Computed values

## Pd6Y5 in No. 65
r2SCAN meta-GGA results
distance to the convex hull: 53 meV per atom
cohesive energy: 4.99 eV per atom
D(EF): 0.63 per eV per atom
bare Sommerfeld coefficient: 16.3 mJ/(mol K²)
crystal density: 7.46 g/cc

## Se2Ti in No. 166
PBEsol+DMFT results
electronic specific heat coefficient: 1.773 mJ/(mol K²)

## O5VW in No. 38, cell parameters taken from RuWO5
PBEsol+DMFT results
electronic specific heat coefficient: 59.206 mJ/(mol K²)

## B2 BaTe
r2SCAN+rVV10 results
S_vib at 50 K: 24.2 J/(mol K)
S_vib at 100 K: 52.2 J/(mol K)
S_vib at 200 K: 85.0 J/(mol K)
S_vib at 298 K: 104.6 J/(mol K)
S_vib at 600 K: 139.2 J/(mol K)
S_vib at 1000 K: 164.8 J/(mol K)
measured: BaTe (Fm-3m): standard entropy 99.6 J/(mol K) (298 K)

## Ba4PtCu3 in Pmm2
r2SCAN meta-GGA results
distance to the convex hull: 82 meV per atom
cohesive energy: 3.41 eV per atom
D(EF): 0.74 per eV per atom
bare Sommerfeld coefficient: 14.00 mJ/(mol K²)
crystal density: 6.07 g/cc
formation energy with SOC: -0.208 eV per atom

## CrCuO8P2 in No. 11
r2SCAN+U results
Cv (T = 50 K): 17 J/(mol K)
Cv (T = 100 K): 66 J/(mol K)
Cv (T = 200 K): 146 J/(mol K)
Cv (T = 298 K): 196 J/(mol K)
Cv (T = 600 K): 260 J/(mol K)
Cv (T = 1000 K): 283 J/(mol K)

## CaNi5As3 in Cmcm
r2SCAN meta-GGA results
distance to the convex hull: 0.0 meV per atom
cohesive energy: 4.31 eV per atom
D(EF): 0.48 per eV per atom
bare Sommerfeld coefficient: 10.26 mJ/(mol K²)
crystal density: 7.11 g/cc

## C2NaNiO6 in No. 148
r2SCAN+U results
distance to the convex hull: 36 meV per atom
D(EF): 0.17 per eV per atom
bare Sommerfeld coefficient: 4.0 mJ/(mol K²)
crystal density: 3.26 g/cc

## GeSiTi2Zr2 in No. 99
r2SCAN meta-GGA results
distance to the convex hull: 16 meV per atom
cohesive energy: 5.71 eV per atom
D(EF): 0.56 per eV per atom
bare Sommerfeld coefficient: 7.86 mJ/(mol K²)
crystal density: 5.83 g/cc

## AgAu4Ni in No. 123
r2SCAN meta-GGA results
distance to the convex hull: 51 meV per atom
cohesive energy: 3.53 eV per atom
D(EF): 0.37 per eV per atom
bare Sommerfeld coefficient: 5.28 mJ/(mol K²)
crystal density: 16.17 g/cc
formation energy with SOC: 0.004 eV per atom

## C2N3Ti8 in No. 166, element: Ti
r2SCAN, harmonic results
ω_upper/ω_lower of the lowest phonon gap (r2SCAN, 1 if none): 1.27
vibrational zero-point energy at the r²SCAN level: 72.0 meV per atom
DFT (r2SCAN) vibrational entropy at T = 298 K: 205 J/(mol K)
titanium phonon band centre ωav (r2SCAN): 278 cm-1
titanium mean force constant ⟨F⟩ calculated with r2SCAN: 242 N/m
one-dimensional root-mean-square displacement of titanium at 0 K from r2SCAN: 0.0379 angstrom

## B4Cr2GaV in No. 47
PBEsol+DMFT results
electronic specific heat coefficient: 11.880 mJ/(mol K²)

## AgPd2Sn in No. 225, (1 1 0)-oriented surface, 6.8 Å slab
PBEsol+DMFT results
electronic specific heat coefficient: 6.156 mJ/(mol K²)

## Pt3WZn2 in No. 123
r2SCAN meta-GGA results
distance to the convex hull: 26 meV per atom
cohesive energy: 5.14 eV per atom
D(EF): 0.40 per eV per atom
bare Sommerfeld coefficient: 5.64 mJ/(mol K²)
crystal density: 17.09 g/cc
formation energy with SOC: -0.457 eV per atom

## Ba3InZr2O9 in P-3m1
r2SCAN meta-GGA results
distance to the convex hull: 45 meV per atom
cohesive energy: 6.10 eV per atom
D(EF): 0.49 per eV per atom
bare Sommerfeld coefficient: 17.1 mJ/(mol K²)
crystal density: 6.27 g/cc

## BiGa5In4 in No. 59
r2SCAN meta-GGA results
distance to the convex hull: 97 meV per atom
cohesive energy: 2.53 eV per atom
D(EF): 0.36 per eV per atom
bare Sommerfeld coefficient: 8.6 mJ/(mol K²)
crystal density: 7.14 g/cc
formation energy with SOC: 0.078 eV per atom

## Ba6In2O in No. 225
r2SCAN meta-GGA results
distance to the convex hull: 57 meV per atom
cohesive energy: 3.08 eV per atom
D(EF): 1.02 per eV per atom
bare Sommerfeld coefficient: 21.51 mJ/(mol K²)
crystal density: 5.01 g/cc

## beta-CN2Sr
r2SCAN meta-GGA results
Cv (T = 50 K): 15.6 J/(mol K)
Cv (T = 100 K): 38.0 J/(mol K)
Cv (T = 200 K): 59.6 J/(mol K)
Cv (T = 298 K): 69.6 J/(mol K)
Cv (T = 600 K): 84.0 J/(mol K)
Cv (T = 1000 K): 92.0 J/(mol K)

## Mg2CrN3 in Cmc21
r2SCAN meta-GGA results
S_vib at 50 K: 3.0 J/(mol K)
S_vib at 100 K: 15.6 J/(mol K)
S_vib at 200 K: 53.4 J/(mol K)
S_vib at 298 K: 90.0 J/(mol K)
S_vib at 600 K: 175.8 J/(mol K)
S_vib at 1000 K: 247.2 J/(mol K)

## Nb2TcOs in Fm-3m
r2SCAN, harmonic results
ω_upper/ω_lower of the lowest phonon gap (r2SCAN, 1 if none): 1.06
vibrational zero-point energy at the r²SCAN level: 30.9 meV per atom
DFT (r2SCAN) vibrational entropy at T = 298 K: 129.6 J/(mol K)

## FO3SeY in No. 11
r2SCAN meta-GGA results
Cv (T = 50 K): 30.0 J/(mol K)
Cv (T = 100 K): 63.0 J/(mol K)
Cv (T = 200 K): 99.0 J/(mol K)
Cv (T = 298 K): 118.2 J/(mol K)
Cv (T = 600 K): 139.2 J/(mol K)
Cv (T = 1000 K): 145.8 J/(mol K)

## GePt3Y in No. 99
r2SCAN meta-GGA results
distance to the convex hull: 0.0 meV per atom
cohesive energy: 5.99 eV per atom
D(EF): 0.40 per eV per atom
bare Sommerfeld coefficient: 4.75 mJ/(mol K²)
crystal density: 13.3 g/cc
formation energy with SOC: -0.947 eV per atom

## Sc4MnAg3 in P4/mmm
r2SCAN meta-GGA results
distance to the convex hull: 21 meV per atom
cohesive energy: 3.70 eV per atom
D(EF): 0.86 per eV per atom
bare Sommerfeld coefficient: 16.16 mJ/(mol K²)
crystal density: 5.85 g/cc

## Mg3PdZn8 in No. 160
r2SCAN meta-GGA results
distance to the convex hull: 34 meV per atom
cohesive energy: 1.97 eV per atom
D(EF): 0.27 per eV per atom
bare Sommerfeld coefficient: 7.7 mJ/(mol K²)
crystal density: 6.36 g/cc

## AlCo2Cu2Rh in No. 44
PBEsol+DMFT results
electronic specific heat coefficient: 76.32 mJ/(mol K²)

## Cu5Ni4 in No. 139
r2SCAN meta-GGA results
distance to the convex hull: 44 meV per atom
cohesive energy: 4.19 eV per atom
D(EF): 0.59 per eV per atom
bare Sommerfeld coefficient: 12.51 mJ/(mol K²)
crystal density: 9.28 g/cc

## ZrRh6Zn5 in Cmmm
r2SCAN meta-GGA results
distance to the convex hull: 0.0 meV per atom
cohesive energy: 4.41 eV per atom
D(EF): 0.36 per eV per atom
bare Sommerfeld coefficient: 10.3 mJ/(mol K²)
crystal density: 10.27 g/cc

## Au2GdZn3 in No. 191
r2SCAN meta-GGA results
distance to the convex hull: 0.0 meV per atom
cohesive energy: 3.06 eV per atom
D(EF): 0.42 per eV per atom
bare Sommerfeld coefficient: 5.88 mJ/(mol K²)
crystal density: 11.41 g/cc
formation energy with SOC: -0.532 eV per atom

## Fe2NScW in No. 123
PBEsol+DMFT results
electronic specific heat coefficient: 50.35 mJ/(mol K²)

## Co4NiPt in No. 191, at 6 GPa
PBEsol+DMFT results
electronic specific heat coefficient: 175.38 mJ/(mol K²)

## TiAl2 in Cmmm, at 4.5 GPa
PBEsol+DMFT results
electronic specific heat coefficient: 3.048 mJ/(mol K²)

## ordered GaAs0.8Sb0.2 in No. 119
PET-OMAD-S (machine-learned potential) results
lowest Γ-point phonon frequency excluding acoustic modes (imaginary reported as negative): 51.79 cm-1
directionally averaged linear coefficient of thermal expansion (CTE) at 300 K: 6.121 ×10⁻⁶ K⁻¹
thermodynamic Grüneisen parameter γth at 300 K: 0.664
Cp at 300 K: 47.08 J/(mol K)
S(298.15 K): 71.06 J/(mol K)